DFT results

formula & theory & remark & calculated gap with tail states [eV] \\
\hline
SiYON glass (26.5 at.% Si, 9.8 at.% Y, 56.1 at.% O and 7.7 at.% N) & HSE06 & a learned potential made the glass & 5.039 \\
aluminum tantalum silicon oxide glass (Al$_{0.67}$Ta$_{0.26}$Si$_{0.07}$O$_{1.795}$) & HSE06 & a learned potential made the glass & 4.941 \\
AlSiON glass (24.9 at.% Al, 14.6 at.% Si, 48.4 at.% O and 12.1 at.% N) & r2SCAN & a learned potential made the glass & 3.622 \\
aluminum silicon titanium oxide glass (Al$_{0.73}$Si$_{0.2}$Ti$_{0.07}$O$_{1.635}$) & HSE06 & a learned potential made the glass & 4.546 \\
SiYON glass (31.6 at.% Si, 6.9 at.% Y, 36.8 at.% O and 24.6 at.% N) & r2SCAN & a learned potential made the glass & 3.514 \\